r2SCAN+rVV10 shifted to the HSE06 gap gives KLiWS4 [P21/m, no. 11] a calculated excess of the optical onset over the energy gap of 0.42 eV, a photon energy hν at the 10 per micron onset of direct absorption of 3.03 eV, a coefficient of direct absorption for 589 nm light of 0.00 per μm and a limiting efficiency of a 0.5-micrometre-thick solar cell based on the direct absorption spectrum of 5.9 %. r2SCAN shifted to the HSE06 gap gives Zn2MnWN4 [I-42m] a calculated excess of the optical onset over the energy gap of 0.52 eV, a photon energy hν at the 10 per micron onset of direct absorption of 3.11 eV, a coefficient of direct absorption for 589 nm light of 0.00 per μm and a limiting efficiency of a 0.5-micrometre-thick solar cell based on the direct absorption spectrum of 5.0 %. r2SCAN shifted to the HSE06 gap predicts that Ba6AmCl2F12 [P-6, no. 174] has a calculated excess of the optical onset over the energy gap of 1.16 eV, a photon energy hν at the 10 per micron onset of direct absorption of 4.19 eV, a coefficient of direct absorption for 589 nm light of 0.00 per μm and a limiting efficiency of a 0.5-micrometre-thick solar cell based on the direct absorption spectrum of 2.7 %. r2SCAN+rVV10 shifted to the HSE06 gap gives Ba3GeS5 [I4/mcm, no. 140] a calculated excess of the optical onset over the energy gap of 0.67 eV, a photon energy hν at the 10 per micron onset of direct absorption of 3.83 eV, a coefficient of direct absorption for 589 nm light of 0.00 per μm and a limiting efficiency of a 0.5-micrometre-thick solar cell based on the direct absorption spectrum of 2.0 %. r2SCAN+U+rVV10 shifted to the HSE06 gap gives Cs2HgWCl6 [R-3m] a calculated excess of the optical onset over the energy gap of 0.22 eV, a photon energy hν at the 10 per micron onset of direct absorption of 3.65 eV, a coefficient of direct absorption for 589 nm light of 0.25 per μm and a limiting efficiency of a 0.5-micrometre-thick solar cell based on the direct absorption spectrum of 14.6 %. r2SCAN shifted to the HSE06 gap gives EuSc2Se4 [Pnma, no. 62] a calculated excess of the optical onset over the energy gap of 0.00 eV, a coefficient of direct absorption for 589 nm light of 13 per μm and a limiting efficiency of a 0.5-micrometre-thick solar cell based on the direct absorption spectrum of 32.2 %. r2SCAN shifted to the HSE06 gap gives Rb2TlIrO4 [I-4m2, no. 119] a calculated excess of the optical onset over the energy gap of 0.52 eV, a photon energy hν at the 10 per micron onset of direct absorption of 1.87 eV, a coefficient of direct absorption for 589 nm light of 4.9 per μm and a limiting efficiency of a 0.5-micrometre-thick solar cell based on the direct absorption spectrum of 10.8 %. r2SCAN shifted to the HSE06 gap gives Cd2TeO5 [C2/c] a calculated excess of the optical onset over the energy gap of 0.96 eV, a photon energy hν at the 10 per micron onset of direct absorption of 3.93 eV, a coefficient of direct absorption for 589 nm light of 0.00 per μm and a limiting efficiency of a 0.5-micrometre-thick solar cell based on the direct absorption spectrum of 3.1 %. r2SCAN shifted to the HSE06 gap predicts that Mg2NbN3 [C2/c, no. 15] has a calculated excess of the optical onset over the energy gap of 0.72 eV, a photon energy hν at the 10 per micron onset of direct absorption of 3.22 eV, a coefficient of direct absorption for 589 nm light of 0.00 per μm and a limiting efficiency of a 0.5-micrometre-thick solar cell based on the direct absorption spectrum of 3.1 %. r2SCAN shifted to the HSE06 gap predicts that FrF2 [I4/mmm, no. 139] has a calculated excess of the optical onset over the energy gap of 0.00 eV, a photon energy hν at the 10 per micron onset of direct absorption of 4.30 eV, a coefficient of direct absorption for 589 nm light of 0.00 per μm and a limiting efficiency of a 0.5-micrometre-thick solar cell based on the direct absorption spectrum of 0.0 %. r2SCAN+rVV10 shifted to the HSE06 gap predicts that Bi2SeCl2 [C2/m, no. 12] has a calculated excess of the optical onset over the energy gap of 0.51 eV, a photon energy hν at the 10 per micron onset of direct absorption of 2.33 eV, a coefficient of direct absorption for 589 nm light of 5.1 per μm and a limiting efficiency of a 0.5-micrometre-thick solar cell based on the direct absorption spectrum of 19.5 %. r2SCAN+rVV10 shifted to the HSE06 gap gives platinum(IV) sulfide (PtS2) [R-3m, no. 166] a calculated excess of the optical onset over the energy gap of 0.26 eV, a photon energy hν at the 10 per micron onset of direct absorption of 2.36 eV, a coefficient of direct absorption for 589 nm light of 3.3 per μm and a limiting efficiency of a 0.5-micrometre-thick solar cell based on the direct absorption spectrum of 18.7 %. r2SCAN shifted to the HSE06 gap gives La2AgInS5 [Cmc21, no. 36] a calculated excess of the optical onset over the energy gap of 0.29 eV, a photon energy hν at the 10 per micron onset of direct absorption of 3.37 eV, a coefficient of direct absorption for 589 nm light of 0.00 per μm and a limiting efficiency of a 0.5-micrometre-thick solar cell based on the direct absorption spectrum of 12.3 %. r2SCAN+U shifted to the HSE06 gap predicts that CuNiFeF6 [P42nm, no. 102] has a calculated excess of the optical onset over the energy gap of 0.01 eV, a photon energy hν at the 10 per micron onset of direct absorption of 1.29 eV and a coefficient of direct absorption for 589 nm light of 1.5 per μm. r2SCAN+rVV10 shifted to the HSE06 gap gives Na2NpO2Br4 [C2/m, no. 12] a calculated excess of the optical onset over the energy gap of 0.32 eV, a photon energy hν at the 10 per micron onset of direct absorption of 3.56 eV, a coefficient of direct absorption for 589 nm light of 0.00 per μm and a limiting efficiency of a 0.5-micrometre-thick solar cell based on the direct absorption spectrum of 4.6 %. r2SCAN shifted to the HSE06 gap predicts that MgP2 [Pna21, no. 33] has a calculated excess of the optical onset over the energy gap of 0.27 eV, a photon energy hν at the 10 per micron onset of direct absorption of 3.07 eV, a coefficient of direct absorption for 589 nm light of 0.00 per μm and a limiting efficiency of a 0.5-micrometre-thick solar cell based on the direct absorption spectrum of 13.5 %.